First-principles data

Ag₂HgGeSe₃Te in Cm
functional: GGA-PBEsol
unit cell volume (Z = 2): 432.4 Å³
volume per atom: 27.03 Å³

BiOI in I4/mmm
functional: r2SCAN+rVV10
unit cell volume (12 atoms): 326.2 Å³

Na₂AlF₅ in Cmcm
functional: r2SCAN meta-GGA
unit cell volume: 432.0 Å³
number of atoms in the cell: 32

SrSnS₃ in Pnma
functional: MACE-MPA-0 (machine-learned potential)
volume of the conventional unit cell: 468.0 Å³
number of formula units Z: 4

Ge2N2O in Cmc21
functional: HSE06 hybrid DFT
unit cell volume (20 atoms): 277.3 Å³

KTl₃Cu₄O₄ in C2
functional: r2SCAN+U
unit cell volume: 921.1 Å³
number of formula units Z: 4

ZrSn₂Te₆ in C2/m
functional: rVV10
cell volume V: 591.0 Å³
number of atoms in the cell: 18

Sc₂Hf₂Zr in Cmcm
functional: r2SCAN meta-GGA
volume of the conventional unit cell (20 atoms): 470.6 Å³
volume per atom: 23.53 Å³

WVS₄ in C2/m
functional: r2SCAN+D3(BJ)-ATM
unit cell volume: 425.2 Å³
number of atoms in the cell: 24

InAlSe₂ in I4/mcm
functional: r2SCAN meta-GGA
unit cell volume: 417.0 Å³
number of atoms in the cell: 16
volume per atom: 26.06 Å³

LaCoGa₅ in P4/mmm
functional: GGA-PBEsol
unit-cell volume (Z = 1): 126.1 Å³

BaCdSb2 in I4/mmm
functional: r2SCAN+rVV10
cell volume (Z = 4): 509.0 Å³